DFT results

Sr7CaAs4 (R3m), using the Sr7CaP4 cell parameters; GGA-PBEsol; lowest Γ-point phonon frequency excluding acoustic modes (imaginary reported as negative): 46.60 cm⁻¹
Rb2AlF6 (P-3m1), using the K2AlF6 cell parameters; r²SCAN; lowest Γ-point phonon frequency excluding acoustic modes (imaginary reported as negative): 61.76 cm⁻¹
LuHfNi2Ga4 (Amm2); MACE-MPA-0 (machine-learned potential); lowest Γ-point phonon frequency excluding acoustic modes (imaginary reported as negative): 82.81 cm⁻¹
Ti2Sn3 (Fdd2); PET-OMat-S (machine-learned potential); lowest Γ-point phonon frequency excluding acoustic modes (imaginary reported as negative): 47.44 cm⁻¹
KNa2P (Pmmn); GGA-PBEsol; lowest Γ-point phonon frequency excluding acoustic modes (imaginary reported as negative): 48.20 cm⁻¹
AgCdIrH6 (F-43m), using the NaCdIrH6 cell parameters; GGA-PBEsol; lowest Γ-point phonon frequency excluding acoustic modes (imaginary reported as negative): -381.4 cm⁻¹
AsNO (I212121); r²SCAN; lowest Γ-point phonon frequency excluding acoustic modes (imaginary reported as negative): 187.8 cm⁻¹; average κL at room temperature: 27.93 W/mK; orientation-averaged phonon thermal conductivity at room temperature for isotopically pure material: 27.95 W/mK
HfPtSi (F-43m), pressure: 10 GPa; GGA-PBEsol; lowest Γ-point phonon frequency excluding acoustic modes (imaginary reported as negative): 202.8 cm⁻¹; average κL at room temperature: 40.69 W/mK; orientation-averaged phonon thermal conductivity at room temperature for isotopically pure material: 42.12 W/mK